First-principles data

alpha-quartz SiO2 [P3221], C on O's site next to Zr on Si's site by DFT-HSE06 (remark: C_O–Zr_Si(-1) has rearranged away from the named sites) → net spin moment (charge -1) 1 μB